1. rhombohedral Cd₃Cl₈Hg (#166), substitutional O on the Cl site (O_Cl), 18h site at (0.16, 0.84, 0.58): HSE06 (+2/+1) thermodynamic transition level above the valence band edge 0.02 eV, (+2/+1) thermodynamic transition level below the conduction band edge 3.76 eV, (+1/0) thermodynamic transition level above the valence band edge 1.43 eV, (+1/0) thermodynamic transition level below the conduction band edge 2.35 eV, (0/-1) thermodynamic transition level above the valence band edge 1.75 eV, (0/-1) thermodynamic transition level below the conduction band edge 2.03 eV
2. β-Al₂Ca₃N₄, Al monovacancy (V_Al): r²SCAN with HSE06 band edges (-2/-3) thermodynamic transition level above the valence band edge 1.48 eV, (-2/-3) thermodynamic transition level below the conduction band edge 2.26 eV
3. β-silicon nitride, Ge-Mg pair (Ge_Si–Mg_Si): r2SCAN (remark: Ge_Si–Mg_Si(-2) is lower with its parts further apart) (-1/-2) thermodynamic transition level above the valence band edge 1.00 eV
4. tetragonal AgCdCuSe₄Si (#82), Cu monovacancy (V_Cu): HSE06 (0/-1) thermodynamic transition level above the valence band edge 0.07 eV, (0/-1) thermodynamic transition level below the conduction band edge 1.30 eV
5. RhSF (P3m1), Cl on S's site: r²SCAN+rVV10 with HSE06 band edges (+1/0) thermodynamic transition level above the valence band edge 1.28 eV, (+1/0) thermodynamic transition level below the conduction band edge 0.77 eV, (0/-1) thermodynamic transition level above the valence band edge 1.78 eV, (0/-1) thermodynamic transition level below the conduction band edge 0.27 eV
6. orthorhombic La₂O₆W (#31), substitutional Ni on the W site (Ni_W): HSE06 (+2/+1) thermodynamic transition level above the valence band edge 1.12 eV, (+2/+1) thermodynamic transition level below the conduction band edge 3.22 eV, (-3/-4) thermodynamic transition level above the valence band edge 2.83 eV, (-3/-4) thermodynamic transition level below the conduction band edge 1.51 eV
7. monoclinic zirconia, La-Ti pair (La_Zr–Ti_Zr): PBE0 (0/-1) thermodynamic transition level above the valence band edge 1.37 eV, (-1/-2) thermodynamic transition level above the valence band edge 4.47 eV
8. alpha-alumina (#167), Cl-Ga pair (Cl_O–Ga_Al): r2SCAN (+2/+1) thermodynamic transition level above the valence band edge -0.53 eV, (+1/-1) thermodynamic transition level above the valence band edge 5.84 eV